First-principles data

titanium monosulfide (TiS) in P-6m2
functional: DFT (r2SCAN)
Cp at room temperature: 43.2 J/(mol K)
specific heat capacity at room temperature: 0.542 kJ/(kg K)
electronic part of the specific heat: 0.2 J/(mol K)
experiment: TiS (P63/mmc): heat capacity 48.1 J/(mol K) (298.15 K)

AgIn3As2Se2 in P-4m2
functional: r²SCAN+rVV10
molar heat capacity at constant volume at 50 K: 83.2 J/(mol K)
molar heat capacity at constant volume at 100 K: 143.2 J/(mol K)
molar heat capacity at constant volume at 200 K: 181.6 J/(mol K)
molar heat capacity at constant volume at 298 K: 191.2 J/(mol K)
molar heat capacity at constant volume at 600 K: 197.6 J/(mol K)
molar heat capacity at constant volume at 1000 K: 198.4 J/(mol K)

CoInAl4 in Pm
functional: PBEsol+DMFT
Sommerfeld coefficient γ: 6.690 mJ/(mol K²)

Y3Rh2Sn4 in C2/m
functional: DFT (r2SCAN)
E_above_hull: 37 meV per atom
cohesive energy: 4.84 eV per atom
total density of states (TDOS) at EF: 0.54 per eV per atom
Sommerfeld parameter γ from the bare DOS at EF: 11.52 mJ/(mol K²)
crystal density: 7.43 g/cm³
DFT+SOC formation energy: -0.812 eV per atom

La2Fe2P2N in C2/m, (110) facet, 3.5-Å-thick slab
functional: PBEsol+DMFT
Sommerfeld coefficient γ: 32.277 mJ/(mol K²)

IrNi in P4/mmm
functional: PET-OMAD-S (machine-learned potential)
entropy at 298.15 K: 63.82 J/(mol K)

AuGaS2 in R-3m
functional: DFT (r2SCAN)
molar heat capacity at constant volume at 50 K: 30.8 J/(mol K)
molar heat capacity at constant volume at 100 K: 55.2 J/(mol K)
molar heat capacity at constant volume at 200 K: 81.2 J/(mol K)
molar heat capacity at constant volume at 298 K: 90.0 J/(mol K)
molar heat capacity at constant volume at 600 K: 97.2 J/(mol K)
molar heat capacity at constant volume at 1000 K: 98.8 J/(mol K)

YCoAl2 in Cmcm
functional: PBEsol+DMFT
Sommerfeld coefficient γ: 8.616 mJ/(mol K²)

Y3Fe2Ge7 in Cmmm
functional: DFT (r2SCAN)
E_above_hull: 60 meV per atom
cohesive energy: 4.55 eV per atom
total density of states (TDOS) at EF: 0.49 per eV per atom
Sommerfeld parameter γ from the bare DOS at EF: 13.8 mJ/(mol K²)
crystal density: 6.62 g/cm³

W3Co in Pm-3n
functional: PBEsol+DMFT
Sommerfeld coefficient γ: 14.544 mJ/(mol K²)

Co2Pd6Cu in Fmmm
functional: DFT (r2SCAN)
E_above_hull: 5 meV per atom
cohesive energy: 4.26 eV per atom
total density of states (TDOS) at EF: 0.50 per eV per atom
Sommerfeld parameter γ from the bare DOS at EF: 10.71 mJ/(mol K²)
crystal density: 10.88 g/cm³

NbIrGe in Pnma
functional: DFT (r2SCAN)
E_above_hull: 138 meV per atom
cohesive energy: 6.40 eV per atom
total density of states (TDOS) at EF: 0.20 per eV per atom
Sommerfeld parameter γ from the bare DOS at EF: 1.38 mJ/(mol K²)
crystal density: 12.71 g/cm³
DFT+SOC formation energy: -0.579 eV per atom

Sc3InO in Cmcm
functional: DFT (r2SCAN)
E_above_hull: 48 meV per atom
cohesive energy: 5.03 eV per atom
total density of states (TDOS) at EF: 0.61 per eV per atom
Sommerfeld parameter γ from the bare DOS at EF: 7.25 mJ/(mol K²)
crystal density: 4.89 g/cm³

Ta10VMo in C2/m
functional: PBEsol+DMFT
Sommerfeld coefficient γ: 39.64 mJ/(mol K²)

Mg2Pt3Ga2 in R-3m
functional: DFT (r2SCAN)
E_above_hull: 7 meV per atom
cohesive energy: 4.53 eV per atom
total density of states (TDOS) at EF: 0.20 per eV per atom
Sommerfeld parameter γ from the bare DOS at EF: 3.29 mJ/(mol K²)
crystal density: 11.19 g/cm³
DFT+SOC formation energy: -0.770 eV per atom

a-Se0.5Sb0.2Te0.16Ge0.14
functional: r²SCAN+rVV10
remark: a learned potential made the glass
vibrational entropy at 300 K: 5.32 k_B per atom
zero-point vibrational energy: 23.6 meV per atom

FrCrN2 in Fd-3m
functional: DFT (r2SCAN)
E_above_hull: 3 meV per atom
total density of states (TDOS) at EF: 0.24 per eV per atom
Sommerfeld parameter γ from the bare DOS at EF: 2.24 mJ/(mol K²)
crystal density: 7.13 g/cm³
DFT+SOC formation energy: -0.489 eV per atom

a-Hf0.54Sc0.25La0.21O1.77
functional: r²SCAN+rVV10
remark: a learned potential made the glass
vibrational entropy at 300 K: 2.54 k_B per atom
zero-point vibrational energy: 63.8 meV per atom

ZnBeSe2 in P-4m2
functional: DFT (r2SCAN)
molar heat capacity at constant volume at 50 K: 23.2 J/(mol K)
molar heat capacity at constant volume at 100 K: 51.2 J/(mol K)
molar heat capacity at constant volume at 200 K: 77.6 J/(mol K)
molar heat capacity at constant volume at 298 K: 88.0 J/(mol K)
molar heat capacity at constant volume at 600 K: 96.4 J/(mol K)
molar heat capacity at constant volume at 1000 K: 98.4 J/(mol K)

BeSiSb2 in I-42d
functional: PET-OMAD-S (machine-learned potential)
frequency of the lowest Γ-point optical mode (negative values denote imaginary frequencies): 80.86 cm⁻¹
isotropically averaged linear thermal expansion coefficient (TEC) at room temperature: 3.727 ppm/°C
Gruneisen gamma at room temperature: 0.448
Cp(300 K): 85.48 J/(mol K)
entropy at 298.15 K: 115.28 J/(mol K)

La3Co7Pt2 in R-3m
functional: DFT (r2SCAN)
E_above_hull: 275 meV per atom
cohesive energy: 4.85 eV per atom
total density of states (TDOS) at EF: 0.34 per eV per atom
Sommerfeld parameter γ from the bare DOS at EF: 9.6 mJ/(mol K²)
crystal density: 10.03 g/cm³
DFT+SOC formation energy: -0.161 eV per atom

SrPt4Si12 in Im-3
functional: DFT (r2SCAN)
E_above_hull: 77 meV per atom
cohesive energy: 5.12 eV per atom
total density of states (TDOS) at EF: 0.52 per eV per atom
Sommerfeld parameter γ from the bare DOS at EF: 21.1 mJ/(mol K²)
crystal density: 6.77 g/cm³
DFT+SOC formation energy: -0.387 eV per atom

MnTi2Se4 in C2/m
functional: DFT (r2SCAN)
E_above_hull: 0.0 meV per atom
cohesive energy: 4.49 eV per atom
total density of states (TDOS) at EF: 0.23 per eV per atom
Sommerfeld parameter γ from the bare DOS at EF: 3.85 mJ/(mol K²)
crystal density: 5.39 g/cm³

Au2F in P4/nmm
functional: DFT (r2SCAN)
E_above_hull: 69 meV per atom
cohesive energy: 3.02 eV per atom
total density of states (TDOS) at EF: 0.12 per eV per atom
Sommerfeld parameter γ from the bare DOS at EF: 0.84 mJ/(mol K²)
crystal density: 14.42 g/cm³
DFT+SOC formation energy: -0.440 eV per atom